r²SCAN run on In4Ga4Sn (space group I4/mmm) finished: density of states at the Fermi level = 0.36 per eV per atom
LDA run on NbVC2 (space group P4/mmm), 1 + 1 superlattice finished: atomic volume = 10 Å3/atom